First-principles data

Task: estimate the r²SCAN result for NiMgLa in P-62m.
Answer: shortest Mg–Ni bond length 2.65 Å and shortest La–Ni bond length 3.02 Å

Task: estimate the MS2 result for InK2CsCl6 in R-3 (remark: doubtful: it includes the strain energy of another functional's geometry).
Answer: energy of mixing ΔE_mix (reference states: K3InCl6 and Cs3InCl6, both in space group R-3) 13.12 meV/atom

Task: estimate the r2SCAN+U result for Ca2ScPuO6 in P21/c.
Answer: saturation magnetization 0.27 T

Q: What does GGA-PBEsol give for S substituting for Br in Ba2CN2Br2 in C2/m (1 in 8)?
A: The net μ_spin per cell is 1 μB and the largest atomic spin magnetic moment is 0.458 μB.

Task: estimate the r²SCAN result for CeTh2N4 in Pbam.
Answer: conduction-band density-of-states effective mass 3.6 m_0, CB effective density of states at room temperature 1.7e+20 per cm³, energy offset of the second conduction band from the first 0.00 eV, effective mass (holes) 1.6 m_0, valence-band density-of-states effective mass 3.6 m_0 and effective density of states in the valence band at room temperature 1.7e+20 per cm³

Q: What does r²SCAN give for GeRuO4 in P21/c?
A: The ρ is 6.61 g/cm3, the ΔE vs. competing phases is 3 meV/atom and the E_coh is 5.09 eV atom⁻¹.

Q: What does r2SCAN+SOC give for valence-band holes in Bi2Ge2Se5 in P-3m1 (remark: The undoped crystal's own electrons and holes change the coefficient by 10 μV/K or more up to 10¹⁹ per cm³ at 600 K and up to 10²⁰ at 900 K, and the second set's often at heavier doping and lower temperature too. Those values hang on the gap, and on giving electrons and holes the same relaxation time. r2SCAN usually makes a gap too narrow. HSE06 gives these bands a gap of 0.39 eV)?
A: The Seebeck coefficient (1e+18 cm⁻³ doping, 600 K) is 159 μV/K, the Seebeck coefficient (1e+19 cm⁻³ doping, 600 K) is 374 μV/K, the Seebeck coefficient (1e+20 cm⁻³ doping, 600 K) is 256 μV/K and the Seebeck coefficient (1e+21 cm⁻³ doping, 600 K) is 107 μV/K.

Task: estimate the r²SCAN result for AuRh4La2As3 in P-4m2.
Answer: principal EFG component V_zz at the La site 2.74 ×10²¹ V/m², size of the La NMR quadrupolar coupling C_Q 13.7 MHz and highest ν_NQR(La) 2.91 MHz